First-principles data

[LDA] Sc2AlC MAX phase: electronic density of states near the Fermi level (within about 0.2 eV) = 0.683 states/eV per atom
[HSE06] BaIr2As2 [I4/mmm]: electronic density of states near the Fermi level (within about 0.2 eV) = 0.443 states/eV per atom
[BEEF-vdW] AgCu4 [P4/mmm], (101) slab, 10.6 Å film: electronic density of states near the Fermi level (within about 0.2 eV) = 0.304 states/eV per atom
[PBEsol] ScTi5 [P-62m]: electronic density of states near the Fermi level (within about 0.2 eV) = 1.004 states/eV per atom, Voigt–Reuss–Hill shear modulus = 48.65 GPa, VRH-averaged elastic modulus E = 126.3 GPa, elastic stiffness coefficient c11 = 169.3 GPa, elastic stiffness coefficient c12 = 70.31 GPa, elastic stiffness coefficient c13 = 69.32 GPa
[HISS] SrAgO2 [P4/mmm], +1.6% uniaxial strain along [001], other dimensions held: electronic density of states near the Fermi level (within about 0.2 eV) = 0.121 states/eV per atom, E(ε) − E(0) = 1.672 meV per atom, tension-positive uniaxial stress = 2.318 GPa
[HSE06] P4Te3 [R-3m]: electronic density of states near the Fermi level (within about 0.2 eV) = 0.083 states/eV per atom
[r2SCAN+SOC] RuIr5 [Cmmm], +1% biaxial strain in the (001) plane: electronic density of states near the Fermi level (within about 0.2 eV) = 0.868 states/eV per atom
[TM] ZrTaGa [P4/nmm]: electronic density of states near the Fermi level (within about 0.2 eV) = 0.792 states/eV per atom
[LDA (VWN)] TiSnSe2Te2 [P2/m]: electronic density of states near the Fermi level (within about 0.2 eV) = 0.550 states/eV per atom
[LDA] Pb2GeSi [P3m1], on the lattice of Sn2GeSi: electronic density of states near the Fermi level (within about 0.2 eV) = 0.224 states/eV per atom
[vdW-DF3-opt2] Y3Sc3CuSi2 [P-62m] (remark: doubtful: the average over energy may be far from the value at the Fermi level itself, and can even change the other way): electronic density of states near the Fermi level (within about 0.2 eV) = 1.511 states/eV per atom
[MN15-L] Ti2C [P-3m1]: electronic density of states near the Fermi level (within about 0.2 eV) = 0.684 states/eV per atom, mean Fermi speed = 2.694 10⁵ m/s
[MS-B86bl] Ta3Nb4 [I4/mmm], -2.4% biaxial strain in the (001) plane: electronic density of states near the Fermi level (within about 0.2 eV) = 1.408 states/eV per atom, E(ε) − E(0) = 15.76 meV per atom, average in-plane stress (σxx + σyy)/2 (tensile > 0) = -6.571 GPa
[r2SCAN+D4] SrMgAg [Pnma], (001) slab, 8.8 Å film (remark: doubtful): electronic density of states near the Fermi level (within about 0.2 eV) = 0.688 states/eV per atom
[HSE06] WMo2 [Cmme]: electronic density of states near the Fermi level (within about 0.2 eV) = 0.390 states/eV per atom
[LDA] CaBi [P63/mmc], +0.8% biaxial strain in the (0001) plane: electronic density of states near the Fermi level (within about 0.2 eV) = 0.333 states/eV per atom, mean Fermi speed = 7.709 10⁵ m/s, average in-plane stress (σxx + σyy)/2 (tensile > 0) = 0.698 GPa
[LDA] Mg2AuAg [Fm-3m]: electronic density of states near the Fermi level (within about 0.2 eV) = 0.264 states/eV per atom, mean Fermi speed = 12.80 10⁵ m/s
[r2SCAN] Pd5Zn [P4/mmm]: electronic density of states near the Fermi level (within about 0.2 eV) = 1.343 states/eV per atom
[r2SCAN+rVV10] Ta2IrCo3 [R-3m]: electronic density of states near the Fermi level (within about 0.2 eV) = 0.913 states/eV per atom, degree of spin polarisation around EF = -16.14 %, maximum spin magnetic moment on a single atom = 1.619 μ_B
[r2SCAN] TiHfB2 [Amm2]: electronic density of states near the Fermi level (within about 0.2 eV) = 0.482 states/eV per atom, mean Fermi speed = 4.285 10⁵ m/s, Drude plasma energy ħω_p averaged over directions = 4.766 eV, ρ0λ averaged over transport directions = 10.65 10⁻¹⁶ Ω m²
[rev-vdW-DF2] W2ReSSe5 [Cm], +1.5% biaxial strain in the (001) plane: electronic density of states near the Fermi level (within about 0.2 eV) = 0.459 states/eV per atom, E(ε) − E(0) = 4.858 meV per atom, average in-plane stress (σxx + σyy)/2 (tensile > 0) = 2.409 GPa
[HSE06] B2 CoFe [Pm-3m], +4.5% biaxial strain in the (110) plane, other dimensions held: electronic density of states near the Fermi level (within about 0.2 eV) = 0.133 states/eV per atom, degree of spin polarisation around EF = 82.58 %, maximum spin magnetic moment on a single atom = 3.363 μ_B; vs measured: unstrained CoFe (Pm-3m): ordered moment 2.9 μB (for Fe)
[r2SCAN] MoP2 [C2/m]: electronic density of states near the Fermi level (within about 0.2 eV) = 0.223 states/eV per atom, Voigt–Reuss–Hill shear modulus = 125.5 GPa, VRH-averaged elastic modulus E = 307.3 GPa, νH = 0.225, aggregate compressional wave velocity VP = 7.693 km/s, S-wave velocity of the polycrystalline material = 4.585 km/s
[HSE06] HfNi2Si2 [I4/mmm], +0.75% uniaxial strain along [100]: electronic density of states near the Fermi level (within about 0.2 eV) = 0.320 states/eV per atom